With DFT-PBE, we obtain for InGaScN3 (I4mm) a conventional cell volume of 144.8 Å³ and a number of formula units Z of 2.
With DFT-PBEsol, we obtain for quartz (silicon(IV) oxide) (P3$_{2}$21) a unit cell volume of 116.1 Å³ and a number of formula units Z of 3.
With DFT-r2SCAN, we obtain for Yb$_{3}$Si$_{5}$ (P$\bar{6}$2m) a volume of the conventional unit cell (8 atoms) of 158.2 Å³ and a volume per atom of 19.77 Å³.
Calculations on TaTi$_{2}$C$_{3}$ (P$\bar{6}$m2) with DFT-PBEsol yield a unit cell volume (Z = 2) of 146.4 Å³ and a volume per atom of 12.20 Å³.
With DFT-r2SCAN, we obtain for Mg$_{6}$Pt$_{5}$Zn (P2/m) a volume of the conventional unit cell of 188.2 Å³ and a number of atoms in the cell of 12.
Calculations on NiPt$_{4}$Ag$_{3}$ (P3m1) with DFT-PBEsol yield a cell volume V (Z = 1) of 120.5 Å³.
Calculations on Mg3ZrAg4 (P4/mmm) with DFT-PBEsol yield a conventional cell volume of 146.5 Å³ and a number of atoms in the cell of 8.
With MACE-MPA-0 (machine-learned potential), we obtain for Ni$_{3}$Al$_{4}$ (C2/m) a unit-cell volume (14 atoms) of 175.6 Å³.